Simulation summary

[r²SCAN+rVV10] vertical PtTe₂/PtSe₂ heterostructure of monolayers: binding energy between the layers = 15.3 meV/Å^2, vdW gap width = 3.52 Å, interfacial dipole step ΔV = -0.187 eV
[WC+SOC] Cd₄SnSe₅ (No. 139): average DOS within approximately ±0.2 eV of the Fermi level = 0.192 states/eV per atom
[r²SCAN+rVV10] CsSnSb (No. 186): Pugh ratio (K/G) = 1.75, longitudinal sound velocity = 2.93 km/s, shear sound velocity = 1.67 km/s, v_m = 1.85 km/s, T_D = 160 K, lower limit of lattice thermal conductivity = 0.29 W/m·K
[DFT (r2SCAN)] Ba₂AgAu₄Ge₃ (No. 115): D(E_F) with spin-orbit interaction = 0.40 per eV per atom
[DFT (r2SCAN)] Cu₁₀Mn₂Fe₃Sn₅S₂₀ (No. 23): hull distance = 16 meV atom⁻¹, cohesive energy = 3.90 eV per atom, ρ_calc = 4.47 g/cm3, formation enthalpy with spin-orbit coupling = -0.525 eV per atom; vs measured: Cu2Mn0.4Fe0.6SnS4 (alloy, tetragonal, I-42m): density 4.422 g/cm³ (polycrystal, calculated from X-ray cell)
[r²SCAN+U] SrNiP₂O₇ (No. 14): effective hole mass m_h along the reciprocal axis a* = 27 m₀
[PET-MAD-S 1.6 (machine-learned potential)] MgCd₃S₃Se (No. 156), at 1 gigapascals: lowest optical phonon frequency at Γ (imaginary shown as negative) = 30.94 cm-1
[r²SCAN+U] SrTi₄O₈ (No. 2): ΔH_f = -3.23 eV per atom
[DFT (r2SCAN)] BaYSn2 (P4/mmm): Sn–Sn nearest-neighbor distance = 2.94 Å, d_NN(Y–Sn) = 3.27 Å, d_NN(Ba–Sn) = 3.71 Å
[DFT (r2SCAN)] La₂CoIrN (No. 123): average interband contribution to Im(ε) in the 800–2500 nm range = 31
[DFT (r2SCAN)] Pd5AuAs (P4/mmm): d_NN(Pd–As) = 2.48 Å, d_NN(Pd–Au) = 2.82 Å
[DFT (r2SCAN)] Nd₂MgCu₂ (No. 127): dω/dP of the highest-frequency phonon = 5.5 cm-1/GPa, −d ln ω_max/d ln V = 1.65, min. Grüneisen γ (modes ≥ 50 cm-1) = 0.6, bulk modulus = 58 GPa
[DFT (r2SCAN)] AcPtAl₂Ge (No. 107): average interband contribution to Im(ε) in the 800–2500 nm range = 31
[r²SCAN + spin-orbit coupling] cuprite-type Ag₂O, p-type transport (remark: The undoped crystal's own electrons and holes change the coefficient by 10 μV/K or more up to 10¹⁹ per cm³ at 300 K, up to 10²⁰ at 600 K and up to 10²⁰ at 900 K, and the second set's often at heavier doping and lower temperature too. Those values, of which some even have their sign reversed, hang on the gap, and on giving electrons and holes the same relaxation time. r2SCAN usually makes a gap too narrow. HSE06 gives these bands a gap of 0.99 eV): thermoelectric power at 600 K and a carrier density of 1e+18 cm⁻³ = -65 μV K⁻¹, thermoelectric power at 600 K and a carrier density of 1e+19 cm⁻³ = 7 μV K⁻¹, thermoelectric power at 600 K and a carrier density of 1e+20 cm⁻³ = 203 μV K⁻¹, thermoelectric power at 600 K and a carrier density of 1e+21 cm⁻³ = 128 μV K⁻¹
[DFT (r2SCAN)] RaNb₂F₁₁ (No. 72): site-resolved magnetic moment (Nb) = 0.24 Bohr magnetons
[DFT (r2SCAN)] Ca5ScMg6 (Immm): interband ε_2 at 3 eV = 6.5, interband ε_2 at 5 eV = 2.4